According to r2SCAN with HSE06 band edges, V_N in Y5ScN6 in #12 (8j site at (0.24, 0.34, 0.75), most favorable growth conditions for the defect) (remark: further charges may be stable; Its formation energy is below zero at every Fermi level, so either the crystal takes up this defect in bulk, or a competing phase that would limit it isn't listed) has a formation energy ΔE_f with the Fermi level at the center of the bandgap of -2.08 eV. At the r2SCAN with HSE06 band edges level, interstitial O in Sr2GeO4 in Fddd (in the growth that favours it most) shows a formation energy ΔE_f with the Fermi level at the center of the bandgap of 2.17 eV. According to r2SCAN+rVV10 with HSE06 band edges, Si_S in SiS2 in #14 (Wyckoff position 4e (0.23, 0.61, 0.51), at the chemical potential limit most favorable to the defect) (remark: further charges may be stable) has a formation energy ΔE_f with the Fermi level at the center of the bandgap of 2.62 eV. According to r2SCAN with HSE06 band edges, V_Sb in Ti2Ni2GaSb in #122 (defect formation energy minimized over growth conditions) (remark: further charges may be stable) has a formation energy ΔE_f with the Fermi level at the center of the bandgap of 3.58 eV. According to r2SCAN with HSE06 band edges, V_Sb in CdSbS2Cl in #62 (defect formation energy minimized over growth conditions) (remark: further charges may be stable) has a formation energy ΔE_f with the Fermi level at the center of the bandgap of 1.24 eV. At the r2SCAN with HSE06 band edges level, V_Rb in RbIn5S8 in #12 (defect formation energy minimized over growth conditions) (remark: further charges may be stable) shows a formation energy ΔE_f with the Fermi level at the center of the bandgap of 0.36 eV. According to r2SCAN with HSE06 band edges, H on O's site in Dy2O3 in Ia-3 (in the growth that favours it most) has a formation energy ΔE_f with the Fermi level at the center of the bandgap of -1.20 eV. According to r2SCAN with HSE06 band edges, V_S in Ag2Ga2TeS3 in #5 (4c site (0.25, 0.71, 0.7), most favorable growth conditions for this defect) (remark: further charges may be stable) has a formation energy ΔE_f with the Fermi level at the center of the bandgap of 1.45 eV. According to r2SCAN+rVV10 with HSE06 band edges, C_O in AgVO3·H2O in #62 (4c site (0.12, 0.25, 0.95), most favorable growth conditions for this defect) has a formation energy ΔE_f with the Fermi level at the center of the bandgap of 7.03 eV. At the r2SCAN+rVV10 with HSE06 band edges level, V_Sb in wurtzite InSb (defect formation energy minimized over growth conditions) shows a formation energy ΔE_f with the Fermi level at the center of the bandgap of 2.16 eV. According to r2SCAN with HSE06 band edges, V_Ca in cubic CaF2 (defect formation energy minimized over growth conditions) has a formation energy ΔE_f with the Fermi level at the center of the bandgap of -1.24 eV. At the r2SCAN with HSE06 band edges level, V_Pt in Ta2RuPtSn2 in #122 (defect formation energy minimized over growth conditions) (remark: further charges may be stable) shows a formation energy ΔE_f with the Fermi level at the center of the bandgap of 2.74 eV.